Computed values

formula; space group; theory; remark; result
Ba16CuAl6TaSb8S40; Cm; HSEsol; -; volume of the conventional unit cell (144 atoms) 3793 Å³
trigonal GeSi2C2Sn; P3m1; DFT-PBEsol; -; volume of the conventional unit cell (12 atoms) 186.0 Å³
tetragonal Zn2GeO4; I-42m; rigid-ion Morse (force field); doubtful: it relaxed to a cell whose proportions differ from the given one's by over 8%; "volume of the conventional unit cell (14 atoms) 182.9 Å³; volume per atom 13.07 Å³"
hexagonal W3MoN4; P-6m2; DFT (r2SCAN); -; volume of the conventional unit cell (8 atoms) 81.32 Å³
trigonal Ag4In3Sn2Sb; P3m1; DFT-PBEsol; -; "volume of the conventional unit cell 233.8 Å³; number of formula units Z 1"
Al4NPAs2; I-42m; DFT-PBEsol; -; "volume of the conventional unit cell 293.9 Å³; number of formula units Z 2; volume per atom 18.37 Å³"
La3NbO7; Cmcm; DFT (LDA); -; "volume of the conventional unit cell 627.6 Å³; number of formula units Z 4"
rhombohedral HfTiFe3P2; R3m; MACE-MPA-0 (machine-learned potential); -; "volume of the conventional unit cell (hexagonal axes, Z = 3) 264.4 Å³; volume per atom 12.59 Å³"